Simulation summary

| crystal | symmetry | method | remark | result |
|---|---|---|---|---|
| hexagonal Ca2 Pt8 Si1 | P-6m2, no. 187 | r2SCAN meta-GGA | - | unit cell volume 200.6 Å³; number of formula units Z 1; volume per atom 18.24 Å³ |
| orthorhombic Pd1 Si1 V1 | Pnma, no. 62 | GGA-PBEsol | - | unit cell volume 164.0 Å³; number of atoms in the cell 12; volume per atom 13.67 Å³ |
| monoclinic As1 Au1 O4 | Cc, no. 9 | r2SCAN+rVV10 | - | volume of the unit cell (Z = 4) 353.8 Å³ |
| monoclinic Al1 Li1 Nb1 O6 Sb1 | Pm, no. 6 | GGA-PBEsol | - | cell volume (10 atoms) 118.9 Å³ |
| tetragonal As1 Cl5 Cs2 | I4mm, no. 107 | vdW-DF-cx | - | unit cell volume (16 atoms) 535.0 Å³ |
| trigonal Na1 O9 Rb2 Ta3 | P-3m1, no. 164 | DFT-LDA | - | cell volume 188.5 Å³; number of formula units Z 1; volume per atom 12.57 Å³ |
| monoclinic Ag5 Pd1 Te6 | C2/m, no. 12 | r2SCAN+rVV10 | - | cell volume V (24 atoms) 576.7 Å³; volume per atom 24.03 Å³ |
| orthorhombic Pt3 Ru2 V3 | Immm, no. 71 | r2SCAN meta-GGA | - | unit cell volume (Z = 2) 226.9 Å³ |
| KTa14Nb4Se4 | P4/mmm | r2SCAN meta-GGA | - | conventional cell volume 458.8 Å³; number of atoms in the cell 23 |
| triclinic Cr1 Ni3 Pd1 | P-1, no. 2 | r2SCAN meta-GGA | - | conventional cell volume 120.0 Å³; number of formula units Z 2 |
| HgInPS | R3m | HSE06 hybrid DFT | - | conventional cell volume (hexagonal axes, 12 atoms) 309.5 Å³; volume per atom 25.79 Å³ |
| tetragonal Ca1 Cs2 I4 | I4/mmm, no. 139 | r2SCAN+D3(BJ) | - | unit cell volume (Z = 2) 706.2 Å³ |
| PbZn2Te3 | Imm2 | r2SCAN meta-GGA | - | unit-cell volume 406.5 Å³; number of formula units Z 2; volume per atom 33.88 Å³ |
| rhombohedral Cu8 Y1 | R-3m, no. 166 | r2SCAN meta-GGA | - | cell volume (hexagonal axes, Z = 21) 2550 Å³ |
| tetragonal Ba4 O8 Sr2 Zr1 | I4/mmm, no. 139 | r2SCAN+D3(BJ) | - | unit cell volume 588.3 Å³; number of formula units Z 2 |
| hexagonal Ge1 Pt4 Si1 | P-6m2, no. 187 | GGA-PBEsol | - | volume of the unit cell 89.62 Å³; number of atoms in the cell 6; volume per atom 14.94 Å³ |
| orthorhombic mercury(II) chloride (HgCl2) | Pnma, no. 62 | GGA-PBE | it relaxed far from the starting structure | volume of the conventional unit cell 408.5 Å³; number of atoms in the cell 12 |
| Ge3Sn | P-4m2 | GGA-PBEsol | - | unit cell volume 102.7 Å³; number of formula units Z 1 |
| monoclinic Hf1 Nb1 O8 Ru2 | P2/m, no. 10 | SevenNet-l3i5 (machine-learned potential) | - | cell volume (12 atoms) 140.1 Å³ |
| triclinic Fe15 O16 | P1, no. 1 | r2SCAN+U | - | cell volume 324.6 Å³; number of formula units Z 1 |
| Hg3Se2Te | C2 | PET-OMat-S+D3(BJ) (machine-learned potential) | - | volume of the unit cell (Z = 2) 330.9 Å³ |
| cubic Au3 Sb4 Y3 | I-43d, no. 220 | HSE06 hybrid DFT | - | cell volume V (Z = 4) 964.4 Å³; volume per atom 24.11 Å³ |
| Ag2InAlSe4 | I-4 | r2SCAN+rVV10 | - | unit cell volume 414.4 Å³; number of formula units Z 2; volume per atom 25.90 Å³ |
| LaYP2O8 | I-4m2 | SevenNet-0 (machine-learned potential) | - | unit cell volume 316.8 Å³; number of atoms in the cell 24 |